First-principles data

Formula & Symmetry & System & Functional & Result \\
\hline
orthorhombic Sr$_{2}$PO$_{3}$N & Pnma & point defect V$_{N}$ & r²SCAN with HSE06 band edges & emission FWHM at 300 K for hole capture in charge state 0 0.69 eV \\
cubic RuFe$_{2}$Ta & F$\bar{4}$3m & - & r²SCAN with spin–orbit coupling & m$_{orb}$(Ta) for M ∥ a -0.015 Bohr magnetons; m$_{orb}$(Ru) for M ∥ a 0.019 Bohr magnetons \\